DFT results

We ran DFT-r2SCAN on Ba₅Ru₂O₉Cl₂ (P6₃/mmc) and found that its mean phonon frequency (Ba) is 99 cm-1, its mean phonon frequency (Ru) is 260 cm-1, its mean phonon frequency (O) is 379 cm-1 and its mean phonon frequency (Cl) is 108 cm-1.